First-principles data

BaAgVS4 (space group P21/m), electrons
functional: r²SCAN + spin-orbit coupling
remark: The undoped crystal's own electrons and holes change the coefficient by 10 μV/K or more up to 10¹⁸ per cm³ at 900 K, and the second set's often at heavier doping and lower temperature too. Those values hang on the gap, and on giving electrons and holes the same relaxation time. r2SCAN usually makes a gap too narrow
thermopower S with 1e+18 carriers/cm³ at 600 K: -686 uV/K
thermopower S with 1e+19 carriers/cm³ at 600 K: -488 uV/K
thermopower S with 1e+20 carriers/cm³ at 600 K: -295 uV/K
thermopower S with 1e+21 carriers/cm³ at 600 K: -131 uV/K

rhombohedral NaAsF6 (space group R-3, No. 148), p-type carriers
functional: r²SCAN + spin-orbit coupling
remark: The holes are so heavy that they may hop rather than move in bands, which the calculation assumes
thermopower S with 1e+18 carriers/cm³ at 600 K: 983 uV/K
thermopower S with 1e+19 carriers/cm³ at 600 K: 785 uV/K
thermopower S with 1e+20 carriers/cm³ at 600 K: 586 uV/K
thermopower S with 1e+21 carriers/cm³ at 600 K: 388 uV/K

CdInSbS (space group R3m), holes
functional: HSE06 + spin-orbit coupling
thermopower S with 1e+18 carriers/cm³ at 600 K: 35 uV/K
thermopower S with 1e+19 carriers/cm³ at 600 K: 168 uV/K
thermopower S with 1e+20 carriers/cm³ at 600 K: 96 uV/K